DFT results

formula & symmetry & functional & result \\
\hline
Ga2VHf2 & P4/mbm, no. 127 & DFT-r2SCAN & energy above the convex hull 12 meV/atom; energy of cohesion 5.12 eV per atom; density of states at the Fermi level 0.31 per eV per atom; bare Sommerfeld coefficient 3.70 mJ/(mol K²); volumetric mass density 10.19 g/cm3; heat of formation with spin-orbit effects included -0.504 eV per atom \\
DyAg2In & Fm-3m & DFT-r2SCAN & energy above the convex hull 0.0 meV/atom; density of states at the Fermi level 0.33 per eV per atom; bare Sommerfeld coefficient 3.08 mJ/(mol K²); volumetric mass density 9.84 g/cm3 \\
CrNiTe2 & P2_1/c, no. 14 & r2SCAN+rVV10 & energy above the convex hull 74 meV/atom; energy of cohesion 3.68 eV per atom; density of states at the Fermi level 0.28 per eV per atom; bare Sommerfeld coefficient 2.60 mJ/(mol K²); volumetric mass density 6.85 g/cm3; heat of formation with spin-orbit effects included -0.257 eV per atom \\
Co8Ta5 & R-3m, no. 166 & DFT-r2SCAN & energy above the convex hull 104 meV/atom; energy of cohesion 6.02 eV per atom; density of states at the Fermi level 0.56 per eV per atom; bare Sommerfeld coefficient 17.0 mJ/(mol K²); volumetric mass density 13.27 g/cm3; heat of formation with spin-orbit effects included -0.062 eV per atom \\
Ti4NiPd & P4/mmm & DFT-r2SCAN & energy above the convex hull 2 meV/atom; energy of cohesion 4.95 eV per atom; density of states at the Fermi level 0.62 per eV per atom; bare Sommerfeld coefficient 8.82 mJ/(mol K²); volumetric mass density 6.50 g/cm3 \\
Bi2InPd9 & P4/mmm, no. 123 & DFT-r2SCAN & energy above the convex hull 4 meV/atom; energy of cohesion 3.99 eV per atom; density of states at the Fermi level 0.31 per eV per atom; bare Sommerfeld coefficient 8.9 mJ/(mol K²); volumetric mass density 12.29 g/cm3; heat of formation with spin-orbit effects included -0.296 eV per atom \\
A-site-ordered perovskite Ru4Cu3PrO12 & - & r2SCAN+U & energy above the convex hull 18 meV/atom; density of states at the Fermi level 0.28 per eV per atom; bare Sommerfeld coefficient 13.2 mJ/(mol K²); volumetric mass density 7.33 g/cm3; total magnetic moment μ_tot excluding 4f electrons 8 μB per formula unit \\
NiTbGe & Pnma, no. 62 & DFT-r2SCAN & energy above the convex hull 0.0 meV/atom; density of states at the Fermi level 0.59 per eV per atom; bare Sommerfeld coefficient 4.14 mJ/(mol K²); volumetric mass density 9.08 g/cm3 \\
Sn9Ru4Sc11 & Cmmm, no. 65 & DFT-r2SCAN & energy above the convex hull 64 meV/atom; energy of cohesion 4.75 eV per atom; density of states at the Fermi level 0.43 per eV per atom; bare Sommerfeld coefficient 24.2 mJ/(mol K²); volumetric mass density 6.60 g/cm3; heat of formation with spin-orbit effects included -0.633 eV per atom \\
WMnNi2 & I4/mmm & DFT-r2SCAN & energy above the convex hull 180 meV/atom; energy of cohesion 5.12 eV per atom; density of states at the Fermi level 0.56 per eV per atom; bare Sommerfeld coefficient 5.28 mJ/(mol K²); volumetric mass density 12.2 g/cm3; heat of formation with spin-orbit effects included 0.012 eV per atom \\
Pa2C2S & C2/c, no. 15 & DFT-r2SCAN & energy above the convex hull 0.0 meV/atom; energy of cohesion 7.24 eV per atom; density of states at the Fermi level 0.45 per eV per atom; bare Sommerfeld coefficient 5.25 mJ/(mol K²); volumetric mass density 10.19 g/cm3; heat of formation with spin-orbit effects included -1.068 eV per atom \\
Ir2Y3 & I4/mcm, no. 140 & DFT-r2SCAN & energy above the convex hull 22 meV/atom; energy of cohesion 6.14 eV per atom; density of states at the Fermi level 0.49 per eV per atom; bare Sommerfeld coefficient 5.75 mJ/(mol K²); volumetric mass density 9.54 g/cm3; heat of formation with spin-orbit effects included -0.800 eV per atom \\
Na5Np3O12 & P-62m & DFT-r2SCAN & energy above the convex hull 33 meV/atom; energy of cohesion 5.25 eV per atom; density of states at the Fermi level 0.73 per eV per atom; bare Sommerfeld coefficient 34.2 mJ/(mol K²); volumetric mass density 6.16 g/cm3; heat of formation with spin-orbit effects included -2.664 eV per atom \\
Pd5Sr2Ge3 & Ibam, no. 72 & DFT-r2SCAN & energy above the convex hull 25 meV/atom; energy of cohesion 4.26 eV per atom; density of states at the Fermi level 0.46 per eV per atom; bare Sommerfeld coefficient 10.9 mJ/(mol K²); volumetric mass density 7.70 g/cm3 \\
Hf2RhN2 & I4/mmm, no. 139 & DFT-r2SCAN & energy above the convex hull 0.0 meV/atom; energy of cohesion 7.19 eV per atom; density of states at the Fermi level 0.26 per eV per atom; bare Sommerfeld coefficient 3.05 mJ/(mol K²); volumetric mass density 13.21 g/cm3; heat of formation with spin-orbit effects included -1.633 eV per atom \\
AlRhLa & Pnma, no. 62 & DFT-r2SCAN & energy above the convex hull 6 meV/atom; energy of cohesion 5.18 eV per atom; density of states at the Fermi level 0.60 per eV per atom; bare Sommerfeld coefficient 4.26 mJ/(mol K²); volumetric mass density 7.08 g/cm3 \\
YRhIn5 & P4/mmm & DFT-r2SCAN & energy above the convex hull 0.0 meV/atom; energy of cohesion 3.62 eV per atom; density of states at the Fermi level 0.30 per eV per atom; bare Sommerfeld coefficient 4.90 mJ/(mol K²); volumetric mass density 7.97 g/cm3 \\
Mo3Zr2Ge4 & P2_1/c, no. 14 & DFT-r2SCAN & energy above the convex hull 0.0 meV/atom; energy of cohesion 5.35 eV per atom; density of states at the Fermi level 0.63 per eV per atom; bare Sommerfeld coefficient 13.41 mJ/(mol K²); volumetric mass density 8.45 g/cm3 \\
Au3CaSb2 & Immm, no. 71 & DFT-r2SCAN & energy above the convex hull 75 meV/atom; energy of cohesion 3.31 eV per atom; density of states at the Fermi level 0.28 per eV per atom; bare Sommerfeld coefficient 3.90 mJ/(mol K²); volumetric mass density 10.52 g/cm3; heat of formation with spin-orbit effects included -0.397 eV per atom \\
Ag3CuPd2 & P-1, no. 2 & DFT-r2SCAN & energy above the convex hull 56 meV/atom; energy of cohesion 3.49 eV per atom; density of states at the Fermi level 0.30 per eV per atom; bare Sommerfeld coefficient 4.32 mJ/(mol K²); volumetric mass density 10.7 g/cm3 \\
RhPdCoS4 & Imma, no. 74 & DFT-r2SCAN & energy above the convex hull 45 meV/atom; energy of cohesion 4.23 eV per atom; density of states at the Fermi level 0.50 per eV per atom; bare Sommerfeld coefficient 8.19 mJ/(mol K²); volumetric mass density 5.72 g/cm3 \\
Ni2SbTe2 & P6_3/mmc, no. 194 & r2SCAN+rVV10 & energy above the convex hull 0.0 meV/atom; energy of cohesion 3.81 eV per atom; density of states at the Fermi level 0.43 per eV per atom; bare Sommerfeld coefficient 5.05 mJ/(mol K²); volumetric mass density 7.88 g/cm3; heat of formation with spin-orbit effects included -0.281 eV per atom \\
Mo3Ba2As3 & P-6m2, no. 187 & DFT-r2SCAN & energy above the convex hull 0.0 meV/atom; energy of cohesion 4.49 eV per atom; density of states at the Fermi level 0.12 per eV per atom; bare Sommerfeld coefficient 2.16 mJ/(mol K²); volumetric mass density 6.73 g/cm3 \\
Ag2Zr & I4/mmm, no. 139 & DFT-r2SCAN & energy above the convex hull 37 meV/atom; energy of cohesion 3.86 eV per atom; density of states at the Fermi level 0.29 per eV per atom; bare Sommerfeld coefficient 2.04 mJ/(mol K²); volumetric mass density 8.99 g/cm3 \\